{"formula": "ZnGa4As4S", "sg": "R3m", "case": "Li incorporated on the Zn sublattice (LiZn)", "xc": "HSE", "transition level above valence band (0/-1) [eV]": 0.04, "transition level below conduction band (0/-1) [eV]": 1.39}
{"formula": "AlN", "case": "Ga–Li complex (GaAl–LiAl)", "xc": "PBE0", "transition level above valence band (+1/0) [eV]": 0.83, "transition level above valence band (0/-1) [eV]": 1.49, "transition level above valence band (-1/-2) [eV]": 2.19}
{"formula": "ScAlCO", "sg": "P6_3mc", "case": "Zr incorporated on the Sc sublattice (ZrSc)", "xc": "HSE", "transition level above valence band (+1/0) [eV]": 1.98, "transition level below conduction band (+1/0) [eV]": 0.19}
{"formula": "PdTiO4", "sg": "I41md", "case": "Ni on Ti's site", "xc": "HSE", "remark": "further charges may be stable", "transition level above valence band (0/-1) [eV]": 0.74, "transition level below conduction band (0/-1) [eV]": 1.41, "transition level above valence band (-1/-2) [eV]": 1.09, "transition level below conduction band (-1/-2) [eV]": 1.07}